DFT results

[vdW-DF-cx+U] AuO4S (I-4, #82): unit-cell volume (Z = 2) = 158.1 Å³
[rVV10] Y3Si2 (R-3m): unit-cell volume (hexagonal axes, Z = 3) = 427.1 Å³, volume per atom = 28.48 Å³
[GFN1-xTB (tight binding)] Co2NiRuSi8 (Cmmm, #65) (remark: doubtful: it relaxed to a cell whose proportions differ from the given one's by over 8%): unit-cell volume = 353.8 Å³, number of formula units Z = 2, volume per atom = 14.74 Å³
[r2SCAN] FMg2N (I4_1/amd, #141): unit-cell volume = 175.0 Å³, number of atoms in the cell = 16, volume per atom = 10.94 Å³
[PET-OMAD-S (machine-learned potential)] AgPdY2 (P4/mmm, #123): unit-cell volume (Z = 1) = 87.34 Å³
[r2SCAN] AuIrV6 (Pm-3, #200): unit-cell volume (Z = 1) = 110.8 Å³, volume per atom = 13.85 Å³
[PET-OMat-S (machine-learned potential)] Co3V (P6_3/mmc, #194): unit-cell volume (Z = 6) = 261.1 Å³
[MACE-MPA-0+D3(BJ) (machine-learned potential)] ZrSiO4 (C2/c): unit-cell volume = 242.1 Å³, number of formula units Z = 4, volume per atom = 10.09 Å³
[r²SCAN+rVV10] La2Ni2Se (R-3m, #166): unit-cell volume (hexagonal axes) = 343.2 Å³, number of formula units Z = 3
[MS-B86bl] Cr3N (P6322): unit-cell volume = 80.15 Å³, number of formula units Z = 2, volume per atom = 10.02 Å³
[PBEsol] Fe2Al3Ga (Fd-3m): unit-cell volume = 1266 Å³, number of formula units Z = 16
[r²SCAN+rVV10] Br6HoNa3 (R3, #146): unit-cell volume (hexagonal axes, 30 atoms) = 892.8 Å³, volume per atom = 29.76 Å³
[r²SCAN+rVV10] GeHg2S4 (I-4, #82): unit-cell volume = 326.1 Å³, number of atoms in the cell = 14
[PBEsol] CdZnTe2 (R3m): unit-cell volume (hexagonal axes) = 369.0 Å³, number of formula units Z = 3
[PET-OMAD-S (machine-learned potential)] rock salt ClNa (Fm-3m, #225): unit-cell volume = 176.6 Å³, number of atoms in the cell = 8, volume per atom = 22.08 Å³
[r²SCAN+rVV10] CuAuIn2Te4 (P-42m): unit-cell volume (Z = 2) = 505.3 Å³, volume per atom = 31.58 Å³
[MACE-MPA-0 (machine-learned potential)] Hg4SSeTe2 (P3m1, #156): unit-cell volume = 264.3 Å³, number of formula units Z = 1
[PBE] C2VW (P3m1, #156): unit-cell volume (12 atoms) = 146.2 Å³
[MACE-MPA-0+D3(BJ) (machine-learned potential)] SSe2 (C2, #5) (remark: doubtful: it relaxed to a cell whose proportions differ from the given one's by over 8%): unit-cell volume (6 atoms) = 166.8 Å³, volume per atom = 27.80 Å³
[r2SCAN] Y3CuAl3Ge2 (P-62m): unit-cell volume (9 atoms) = 176.7 Å³, volume per atom = 19.63 Å³
[HSE06+D3] AsCu3Te4 (I-42m, #121): unit-cell volume (Z = 2) = 403.4 Å³
[optB88-vdW] Hf3MoN6Ti2 (C2/m, #12): unit-cell volume = 257.8 Å³, number of formula units Z = 2
[r²SCANh] Ca12Al14O33 (I-4): unit-cell volume (Z = 2) = 1705 Å³, volume per atom = 14.45 Å³
[SCAN] AlHfPdPt (F-43m, #216): unit-cell volume (Z = 4) = 255.9 Å³, volume per atom = 16.00 Å³
[r²SCAN+D3(BJ)] AsIMgZn (R-3m, #166): unit-cell volume (hexagonal axes) = 581.8 Å³, number of formula units Z = 6, volume per atom = 24.24 Å³
[r²SCAN+rVV10] YNiSb (F-43m): unit-cell volume (12 atoms) = 250.8 Å³
[PBEsol] Al2As5In3 (R-3m, #166): unit-cell volume (hexagonal axes) = 625.1 Å³, number of formula units Z = 3
[HSE12s] GaGd3O (Pm-3m, #221) (remark: not the ground state): unit-cell volume = 109.6 Å³, number of formula units Z = 1, volume per atom = 21.91 Å³
[LDA] BaCaZr2O6 (R3): unit-cell volume (hexagonal axes) = 405.6 Å³, number of atoms in the cell = 30, volume per atom = 13.52 Å³
[r2SCAN] BaPdSn2 (Pnma): unit-cell volume = 433.8 Å³, number of atoms in the cell = 16
[RPBE] CdCl2-type I2Ni: unit-cell volume (hexagonal axes) = 360.1 Å³, number of atoms in the cell = 9, volume per atom = 40.01 Å³
[r2SCAN] LuPdSn (Pnma): unit-cell volume = 253.0 Å³, number of atoms in the cell = 12